DFT results

Sc2ZrMo2C5 [#160] by anisotropic Eliashberg theory in PBEsol → critical temperature within the anisotropic Migdal–Eliashberg formalism 19.5 K